DFT results

Within r²SCAN, hexagonal Zr2CAs [P6_3/mmc] is found to have a 4d-projected electron count per Zr site in the occupied bands of 2.9, a 2p-projected electron count per C site in the occupied bands of 3.3, a DOS-weighted average of E − EF over occupied C 2p states of -3.00 eV, a 4s-projected electron count per As site in the occupied bands of 1.5, a DOS-weighted average of E − EF over occupied As 4s states of -10.95 eV and a 4p-projected electron count per As site in the occupied bands of 3.8.
rhombohedral Ti4Co8Ga3Ge [R-3m] was studied in r²SCAN, where its 4p-projected electron count per Ga site in the occupied bands equals 2.8, its DOS-weighted average of E − EF over occupied Ga 4p states equals -3.62 eV, its 4s-projected electron count per Ge site in the occupied bands equals 1.4, its DOS-weighted average of E − EF over occupied Ge 4s states equals -10.20 eV, its 4p-projected electron count per Ge site in the occupied bands equals 3.3 and its DOS-weighted average of E − EF over occupied Ge 4p states equals -4.50 eV.
Within r²SCAN, CuZnTi(PO4)3 [R3c] is found to have a 3p-projected electron count per P site in the occupied bands of 1.0, a band center ε_3p − E_VBM of occupied P states of -5.27 eV, a 2p-projected electron count per O site in the occupied bands of 5.0 and a band center ε_2p − E_VBM of occupied O states of -3.10 eV.
orthorhombic RbK2PuO5 [Immm] was studied in r2SCAN+U, where its 4p-projected electron count per Rb site in the occupied bands equals 5.9, its band center ε_4p − E_VBM of occupied Rb states equals -9.50 eV, its 3p-projected electron count per K site in the occupied bands equals 6.0, its band center ε_3p − E_VBM of occupied K states equals -12.13 eV, its 6d-projected electron count per Pu site in the occupied bands equals 1.7 and its band center ε_6d − E_VBM of occupied Pu states equals -3.04 eV.
Within r²SCAN, hexagonal Sc3Cu4Sn2 [P-62m] is found to have a 3d-projected electron count per Sc site in the occupied bands of 1.9, a DOS-weighted average of E − EF over occupied Sc 3d states of -1.74 eV, a 3d-projected electron count per Cu site in the occupied bands of 9.7, a DOS-weighted average of E − EF over occupied Cu 3d states of -3.03 eV, a 5s-projected electron count per Sn site in the occupied bands of 1.4 and a DOS-weighted average of E − EF over occupied Sn 5s states of -7.79 eV.
orthorhombic BaSrAuGe2Si [Fmmm] was studied in r²SCAN, where its 4p-projected electron count per Ge site in the occupied bands equals 3.4, its DOS-weighted average of E − EF over occupied Ge 4p states equals -2.73 eV, its 3p-projected electron count per Si site in the occupied bands equals 3.3 and its DOS-weighted average of E − EF over occupied Si 3p states equals -3.02 eV.
monoclinic GaH2P3O10 [P2_1/c] was studied in r²SCAN, where its 3p-projected electron count per P site in the occupied bands equals 1.1, its band center ε_3p − E_VBM of occupied P states equals -5.50 eV, its 2p-projected electron count per O site in the occupied bands equals 5.0 and its band center ε_2p − E_VBM of occupied O states equals -2.84 eV.
monoclinic RbKGeS3 [C2/m] was studied in r2SCAN+rVV10, where its 4p-projected electron count per Ge site in the occupied bands equals 2.2, its 3p-projected electron count per S site in the occupied bands equals 4.9 and its band center ε_3p − E_VBM of occupied S states equals -1.42 eV.
monoclinic NaTlBaO3 [C2/c] was studied in r²SCAN, where its 6s-projected electron count per Tl site in the occupied bands equals 0.9, its band center ε_6s − E_VBM of occupied Tl states equals -5.07 eV, its 6p-projected electron count per Tl site in the occupied bands equals 0.8, its band center ε_6p − E_VBM of occupied Tl states equals -2.41 eV, its 5p-projected electron count per Ba site in the occupied bands equals 5.9 and its band center ε_5p − E_VBM of occupied Ba states equals -11.18 eV.
LiPuRuRh [F-43m] was studied in r²SCAN, where its 4d-projected electron count per Rh site in the occupied bands equals 8.2 and its DOS-weighted average of E − EF over occupied Rh 4d states equals -3.02 eV.
Within r²SCAN, HfTaC2 [P4/mmm] is found to have a 5d-projected electron count per Hf site in the occupied bands of 2.9, a 5d-projected electron count per Ta site in the occupied bands of 3.6, a 2p-projected electron count per C site in the occupied bands of 3.4 and a DOS-weighted average of E − EF over occupied C 2p states of -4.20 eV.
Within r²SCAN, Co6CuGa5 [Immm] is found to have a 3d-projected electron count per Co site in the occupied bands of 8.0, a DOS-weighted average of E − EF over occupied Co 3d states of -1.82 eV, a 3d-projected electron count per Cu site in the occupied bands of 9.7, a DOS-weighted average of E − EF over occupied Cu 3d states of -3.04 eV, a 4s-projected electron count per Ga site in the occupied bands of 1.1 and a DOS-weighted average of E − EF over occupied Ga 4s states of -7.61 eV.
orthorhombic AgPdSbSe3 [P2_12_12_1] was studied in r2SCAN+rVV10, where its 4d-projected electron count per Ag site in the occupied bands equals 9.8, its band center ε_4d − E_VBM of occupied Ag states equals -3.92 eV, its 4d-projected electron count per Pd site in the occupied bands equals 9.0, its band center ε_4d − E_VBM of occupied Pd states equals -2.88 eV, its 5s-projected electron count per Sb site in the occupied bands equals 1.9 and its band center ε_5s − E_VBM of occupied Sb states equals -8.65 eV.
orthorhombic Mg8PdIn2 [Immm] was studied in r²SCAN, where its 4d-projected electron count per Pd site in the occupied bands equals 9.7, its DOS-weighted average of E − EF over occupied Pd 4d states equals -3.46 eV, its 5s-projected electron count per In site in the occupied bands equals 1.7, its DOS-weighted average of E − EF over occupied In 5s states equals -5.86 eV, its 5p-projected electron count per In site in the occupied bands equals 3.9 and its DOS-weighted average of E − EF over occupied In 5p states equals -2.48 eV.
Within r²SCAN, Zr2Pt3Zn [P4mm] is found to have a 4d-projected electron count per Zr site in the occupied bands of 3.1, a DOS-weighted average of E − EF over occupied Zr 4d states of -3.14 eV, a 5d-projected electron count per Pt site in the occupied bands of 9.0, a DOS-weighted average of E − EF over occupied Pt 5d states of -3.63 eV, a 3d-projected electron count per Zn site in the occupied bands of 9.9 and a DOS-weighted average of E − EF over occupied Zn 3d states of -7.70 eV.
hexagonal Mo2Co3Ir3 [P-6m2] was studied in r²SCAN, where its 4d-projected electron count per Mo site in the occupied bands equals 5.3, its DOS-weighted average of E − EF over occupied Mo 4d states equals -3.39 eV, its 3d-projected electron count per Co site in the occupied bands equals 7.7, its DOS-weighted average of E − EF over occupied Co 3d states equals -2.27 eV, its 5d-projected electron count per Ir site in the occupied bands equals 7.9 and its DOS-weighted average of E − EF over occupied Ir 5d states equals -3.93 eV.
monoclinic Nb2V4Sn3C3 [C2/c] was studied in r²SCAN, where its 5p-projected electron count per Sn site in the occupied bands equals 2.8, its DOS-weighted average of E − EF over occupied Sn 5p states equals -3.84 eV, its 2p-projected electron count per C site in the occupied bands equals 3.3 and its DOS-weighted average of E − EF over occupied C 2p states equals -4.48 eV.
cubic VGe [P2_13] was studied in r²SCAN, where its 3d-projected electron count per V site in the occupied bands equals 4.0, its DOS-weighted average of E − EF over occupied V 3d states equals -1.65 eV, its 4s-projected electron count per Ge site in the occupied bands equals 1.4, its DOS-weighted average of E − EF over occupied Ge 4s states equals -8.85 eV, its 4p-projected electron count per Ge site in the occupied bands equals 2.9 and its DOS-weighted average of E − EF over occupied Ge 4p states equals -3.47 eV.
Within r²SCAN, cubic Au9In4 [P-43m] is found to have a 5d-projected electron count per Au site in the occupied bands of 9.7, a DOS-weighted average of E − EF over occupied Au 5d states of -4.88 eV, a 5s-projected electron count per In site in the occupied bands of 1.3, a DOS-weighted average of E − EF over occupied In 5s states of -6.13 eV, a 5p-projected electron count per In site in the occupied bands of 2.3 and a DOS-weighted average of E − EF over occupied In 5p states of -4.18 eV.
tetragonal Sc6AgGa2 [P4_2/mnm] was studied in r²SCAN, where its 4p-projected electron count per Ga site in the occupied bands equals 2.9 and its DOS-weighted average of E − EF over occupied Ga 4p states equals -2.03 eV.
hexagonal Ti6MnSb2 [P-62m] was studied in r²SCAN, where its 3d-projected electron count per Ti site in the occupied bands equals 3.0, its DOS-weighted average of E − EF over occupied Ti 3d states equals -1.50 eV, its 3d-projected electron count per Mn site in the occupied bands equals 5.8, its DOS-weighted average of E − EF over occupied Mn 3d states equals -2.35 eV, its 5s-projected electron count per Sb site in the occupied bands equals 1.5 and its DOS-weighted average of E − EF over occupied Sb 5s states equals -10.48 eV.
Within r²SCAN, Ce3Pr2NdN6 [C2/m] is found to have a 5d-projected electron count per Ce site in the occupied bands of 1.6, a DOS-weighted average of E − EF over occupied Ce 5d states of -2.87 eV, a 4f-projected electron count per Ce site in the occupied bands of 1.0, a DOS-weighted average of E − EF over occupied Ce 4f states of -1.13 eV, a 5d-projected electron count per Pr site in the occupied bands of 1.6 and a DOS-weighted average of E − EF over occupied Pr 5d states of -2.57 eV.
monoclinic Mn2P5O16 [P2/c] was studied in r2SCAN+U, where its 3d-projected electron count per Mn site in the occupied bands equals 4.8, its band center ε_3d − E_VBM of occupied Mn states equals -4.75 eV, its 3p-projected electron count per P site in the occupied bands equals 1.0, its band center ε_3p − E_VBM of occupied P states equals -6.72 eV, its 2p-projected electron count per O site in the occupied bands equals 4.9 and its band center ε_2p − E_VBM of occupied O states equals -4.35 eV.
Within r²SCAN, monoclinic CsNa3Hg [P2_1/m] is found to have a 5p-projected electron count per Cs site in the occupied bands of 6.0, a DOS-weighted average of E − EF over occupied Cs 5p states of -10.74 eV, a 5d-projected electron count per Hg site in the occupied bands of 10 and a DOS-weighted average of E − EF over occupied Hg 5d states of -7.53 eV.
cubic Cs2RbBiF6 [Fm-3m] was studied in r²SCAN, where its 6p-projected electron count per Bi site in the occupied bands equals 1.0, its band center ε_6p − E_VBM of occupied Bi states equals -3.98 eV, its 2p-projected electron count per F site in the occupied bands equals 5.7 and its band center ε_2p − E_VBM of occupied F states equals -2.70 eV.
orthorhombic PbIn2Cl4 [Pbam] was studied in r2SCAN+rVV10, where its 6s-projected electron count per Pb site in the occupied bands equals 2.0, its band center ε_6s − E_VBM of occupied Pb states equals -6.90 eV, its 6p-projected electron count per Pb site in the occupied bands equals 1.2, its 5s-projected electron count per In site in the occupied bands equals 1.9, its band center ε_5s − E_VBM of occupied In states equals -2.40 eV and its 5p-projected electron count per In site in the occupied bands equals 0.8.
monoclinic K3NaAm2O6 [C2/c] was studied in r²SCAN, where its 2p-projected electron count per O site in the occupied bands equals 4.9 and its band center ε_2p − E_VBM of occupied O states equals -3.02 eV.
diopside (CaMgSi2O6) [C2/c] was studied in r²SCAN, where its 3p-projected electron count per Si site in the occupied bands equals 0.9, its band center ε_3p − E_VBM of occupied Si states equals -4.27 eV, its 2p-projected electron count per O site in the occupied bands equals 5.3 and its band center ε_2p − E_VBM of occupied O states equals -2.45 eV.
Within r2SCAN+rVV10, monoclinic BaBiAs [C2/m] is found to have a 4s-projected electron count per As site in the occupied bands of 1.8, a DOS-weighted average of E − EF over occupied As 4s states of -9.99 eV, a 4p-projected electron count per As site in the occupied bands of 4.2 and a DOS-weighted average of E − EF over occupied As 4p states of -2.04 eV.
Within r²SCAN, orthorhombic LaMn2Al10 [Cmcm] is found to have a 3p-projected electron count per Al site in the occupied bands of 2.2 and a DOS-weighted average of E − EF over occupied Al 3p states of -3.93 eV.
orthorhombic CsLuFeS3 [Cmcm] was studied in r2SCAN+rVV10, where its 5p-projected electron count per Cs site in the occupied bands equals 6.0, its band center ε_5p − E_VBM of occupied Cs states equals -9.05 eV, its 5d-projected electron count per Lu site in the occupied bands equals 2.0, its 4f-projected electron count per Lu site in the occupied bands equals 14, its band center ε_4f − E_VBM of occupied Lu states equals -4.97 eV and its 3d-projected electron count per Fe site in the occupied bands equals 6.4.
monoclinic C7H11N3O5 [P2_1] was studied in r2SCAN+rVV10, where its 2p-projected electron count per C site in the occupied bands equals 2.4, its band center ε_2p − E_VBM of occupied C states equals -5.69 eV, its 1s-projected electron count per H site in the occupied bands equals 0.6, its band center ε_1s − E_VBM of occupied H states equals -5.93 eV, its 2p-projected electron count per O site in the occupied bands equals 4.7 and its band center ε_2p − E_VBM of occupied O states equals -3.57 eV.